formula & symmetry & functional & result \\
\hline
AuV$_{2}$O$_{6}$ & C2/c, No. 15 & r2SCAN+U & separation of the two highest valence bands in the VBM spin channel 0.04 eV \\
Ac$_{3}$PtO$_{6}$ & P2/m, No. 10 & r²SCAN & separation of the two highest valence bands in the VBM spin channel 0.00 eV \\
Cs3Pb2US6 & C2/m & r2SCAN+rVV10 & separation of the two highest valence bands in the VBM spin channel 0.11 eV; energy separation between the spin-up and spin-down valence-band maxima 0.14 eV \\
ordered Rb$_{0.5}$K$_{0.5}$O$_{3}$ & C2/m, No. 12 & r²SCAN & separation of the two highest valence bands in the VBM spin channel 0.51 eV \\
Co$_{3}$TeO$_{6}$ & C2/c, No. 15 & r2SCAN+U & separation of the two highest valence bands in the VBM spin channel 0.00 eV \\
Na$_{2}$BaMn(PO$_{4}$)$_{2}$ & P$\bar{3}$m1, No. 164 & r2SCAN+U & separation of the two highest valence bands in the VBM spin channel 0.04 eV \\
AgFe$_{2}$S$_{3}$ & P2$_{1}$/c, No. 14 & r²SCAN & separation of the two highest valence bands in the VBM spin channel 0.00 eV \\
SrFeIrO$_{5}$ & P$\bar{1}$, No. 2 & r2SCAN+U & separation of the two highest valence bands in the VBM spin channel 0.00 eV \\
Rb2WBr4Cl2 & C2/m, #12 & r2SCAN+U+rVV10 & separation of the two highest valence bands in the VBM spin channel 0.14 eV \\
Cs$_{2}$NpCl$_{4}$F$_{2}$ & C2/m, No. 12 & r2SCAN+rVV10 & separation of the two highest valence bands in the VBM spin channel 0.00 eV; energy separation between the spin-up and spin-down valence-band maxima 1.49 eV \\
CoGa$_{2}$O$_{4}$ & Imma, No. 74 & r2SCAN+U & separation of the two highest valence bands in the VBM spin channel 0.00 eV \\
Fr3NaMn2Cl8 & P-3m1 & r2SCAN+U+rVV10 & separation of the two highest valence bands in the VBM spin channel 0.00 eV \\
CsFe(SeO$_{4}$)$_{2}$ & P$\bar{3}$m1, No. 164 & r2SCAN+U & separation of the two highest valence bands in the VBM spin channel 0.00 eV \\
Cs2VCl5F & I4mm & r2SCAN+U+rVV10 & separation of the two highest valence bands in the VBM spin channel 0.18 eV \\
NaNpOsO6 & P-31c & r²SCAN & separation of the two highest valence bands in the VBM spin channel 0.00 eV \\
Fr2AgCmBr6 & Fm-3m & r2SCAN+rVV10 & separation of the two highest valence bands in the VBM spin channel 0.00 eV \\
CaAgPuCl$_{6}$ & P$\bar{3}$1c, No. 163 & r2SCAN+rVV10 & separation of the two highest valence bands in the VBM spin channel 0.00 eV; energy separation between the spin-up and spin-down valence-band maxima 1.29 eV \\
Na3MnGa3O8 & R-3m & r2SCAN+U & separation of the two highest valence bands in the VBM spin channel 0.00 eV \\
Na$_{3}$Ag$_{2}$HP$_{4}$O$_{14}$ & P$\bar{1}$, No. 2 & r²SCAN & separation of the two highest valence bands in the VBM spin channel 0.00 eV \\
CsHgVBr$_{6}$ & C2, No. 5 & r2SCAN+U+rVV10 & separation of the two highest valence bands in the VBM spin channel 0.02 eV \\
Ba$_{2}$LaMoO$_{6}$ & C2/m, No. 12 & r2SCAN+U & separation of the two highest valence bands in the VBM spin channel 1.60 eV \\
Ba$_{20}$Ga$_{5}$Ir$_{7}$O$_{44}$ & Pm, No. 6 & r²SCAN & separation of the two highest valence bands in the VBM spin channel 0.00 eV \\
MnInCrS$_{4}$ & Imma, No. 74 & r²SCAN & separation of the two highest valence bands in the VBM spin channel 0.01 eV \\
ordered Cs$_{1.5}$Rb$_{0.5}$CoBr$_{4}$ & P$\bar{3}$m1, No. 164 & r2SCAN+U+rVV10 & separation of the two highest valence bands in the VBM spin channel 0.00 eV \\